First-principles data

r2SCAN, from the optical spectrum run on Sc7O2N5 (R-3m) finished: plasma energy of the free electrons = 4.20 eV